Computed values

When W2CrRh9 (P4/mmm) is calculated with r2SCAN with spin–orbit coupling, the orbital magnetic moment of tungsten with spins along c is -0.012 μB and the orbital moment μL of W for spins parallel to the a axis is -0.014 μB. When TiMnAl2 (P4/mmm) is calculated with DFT-r2SCAN, the Js is 0.60 T and the spin polarization at EF is -30 %.